{"compound": "C₁₀H₈N₂O₄", "space_group": "P2₁, no. 4", "method": "r2SCAN+rVV10", "mean Bader basin volume (C) [Å³]": 9.0, "mean Bader basin volume (H) [Å³]": 5.7, "mean Bader basin volume (O) [Å³]": 16.9, "mean Bader basin volume (N) [Å³]": 9.0}
{"compound": "Ba₂Ir₂Ga₂B", "space_group": "C2/m, no. 12", "method": "DFT (r2SCAN)", "resistivity times mean free path along worst axis [×10⁻¹⁶ Ω m²]": 27.3}
{"compound": "C₁₃H₁₃BrF₃NO₅", "space_group": "P1̄, no. 2", "method": "r2SCAN+rVV10", "distance to the next valence band [eV]": 0.19}
{"compound": "LiAgAt₂", "space_group": "P3m1, no. 156", "method": "r2SCAN+rVV10", "mean electron mass [m_e]": 0.18}
{"compound": "CaLa₂SnO₆", "space_group": "R3, no. 146", "method": "DFT (r2SCAN)", "elastic constant (C15) [GPa]": 9.4}
{"compound": "ZrFe₂SiC", "space_group": "Cmcm, no. 63", "method": "DFT (r2SCAN)", "electrons per atom (filled shells, C 2p)": 3.4, "band centre from the Fermi level (filled shells, C 2p) [eV]": -4.27}
{"compound": "RbY3F10", "space_group": "Fm-3m", "method": "hybrid DFT (HSE06)", "calculated band gap [eV]": 9.31}
{"compound": "La₃Y₁₃O₂₄", "space_group": "P1, no. 1", "method": "DFT (r2SCAN)", "electron Frohlich coupling": 2.09, "electron polaron binding [meV]": 152, "electron polaron mass [m_e]": 0.94, "mean longitudinal polar phonon [meV]": 71}
{"compound": "Rb3CeNp2S6", "space_group": "C2/m", "method": "r2SCAN+rVV10", "energy above hull [meV/atom]": 0.0, "cohesive energy [eV/atom]": 4.92, "density [g/cm³]": 5.09}
{"compound": "ZrVIr", "space_group": "Imma, no. 74", "method": "DFT (r2SCAN)", "mean interband ε2 from 800 to 2500 nm": 41}
{"compound": "BaTeSe", "space_group": "Imm2, no. 44", "method": "DFT (r2SCAN)", "lattice constant a [Å]": 4.468, "lattice constant b [Å]": 5.517, "lattice constant c [Å]": 17.56, "density [g/cm³]": 5.277, "mean distance to the nearest neighbour [Å]": 3.000, "shortest distance between two atoms [Å]": 2.758}
{"compound": "ScTiZn₄Al₂", "space_group": "P4/mmm, no. 123", "method": "DFT (r2SCAN)", "energy of formation [eV/atom]": -0.20}